wurtzite ZnSe [P6_3mc, hexagonal]; Stillinger-Weber (force field); unit cell volume (4 atoms) 91.09 Å³
MgSbAs [I2_12_12_1, orthorhombic]; rMS-RPBEl; unit cell volume (12 atoms) 334.4 Å³
Bi2Sc4Se9 [C2/m, monoclinic]; r2SCAN+rVV10; unit cell volume (Z = 2) 807.0 Å³
Li6As2O6SeS [R3, rhombohedral]; HSE06; unit cell volume (hexagonal axes, Z = 3) 704.1 Å³; volume per atom 14.67 Å³
SrPbTiSnO6 [R3m, rhombohedral]; MACE-MPA-0 (machine-learned potential); unit cell volume (hexagonal axes) 395.0 Å³; number of formula units Z 3
SrCaTiO4 [Cmcm]; r²SCAN; unit cell volume 366.1 Å³; number of formula units Z 4; volume per atom 13.07 Å³
Mn2Fe(PO4)3 [C2/c, monoclinic]; r2SCAN+U; unit cell volume (72 atoms) 854.6 Å³
AgCd2AlTe4 [P1, triclinic]; r²SCAN; unit cell volume (16 atoms) 529.9 Å³
Ca4BiTeSBr [I-4m2, tetragonal]; rev-vdW-DF2; unit cell volume 478.2 Å³; number of formula units Z 2; volume per atom 29.89 Å³
KPrSiS4 [P2_1, monoclinic]; r²SCAN; unit cell volume 364.6 Å³; number of atoms in the cell 14
ScAg5 [P4/mmm]; GGA-PBEsol; unit cell volume (6 atoms) 105.0 Å³
PdPtAgGa [I4/mmm]; HISS; unit cell volume (Z = 4) 244.7 Å³